First-principles data

* Ag(110)/Sb2Se3(101), lattice match 4: r²SCAN+rVV10 shortest distance across 2.58 Å, interface dipole -0.778 eV
* TaSb2(001)/MgTe2O5(001): r²SCAN+rVV10 shortest distance across 1.78 Å, interface dipole 1.07 eV